Computed values

DFT (r2SCAN) predicts that BaCuAmS3 (Cmcm) has a volume of the conventional unit cell of 574.3 Å³ and a number of atoms in the cell of 24.

DFT (PBEsol) gives cubic SrTiO3 (Pm-3m) a volume of the conventional unit cell (5 atoms) of 58.94 Å³.

DFT (r2SCAN) predicts that RuIr3 (Pmmm) has a volume of the conventional unit cell of 56.42 Å³, a number of atoms in the cell of 4 and a volume per atom of 14.11 Å³.

r2SCAN+rVV10 predicts that PbZrO4 (I41/a) has a volume of the conventional unit cell of 289.2 Å³, a number of formula units Z of 4 and a volume per atom of 12.05 Å³.

r2SCAN+rVV10 predicts that C28H24N8O10Zn (P-1) has a volume of the conventional unit cell (71 atoms) of 647.5 Å³.

DFT (r2SCAN) gives GdPt2Si (Pnma) a volume of the conventional unit cell of 283.8 Å³, a number of formula units Z of 4 and a volume per atom of 17.74 Å³.

DFT (PBEsol) gives Sr2Ag2ZrSe5 (C2/m) a volume of the conventional unit cell (20 atoms) of 489.0 Å³ and a volume per atom of 24.45 Å³.

DFT (PBEsol) gives Zn2ScPd2 (C2/m) a volume of the conventional unit cell (10 atoms) of 154.5 Å³.